| Crystal | Space group | Case | Method | Mean-field T_N from exchange constants fitted to magnetic orderings [K] | Weiss constant from a fit to ordered spin states [K] | Spin-wave bandwidth (total-energy mapping method) [meV] |
|---|---|---|---|---|---|---|
| Mn2Sr4NCl9 | P-421m | transition: Néel | r2SCAN+U+rVV10 fit to orders | 653 | -1953 | 95 |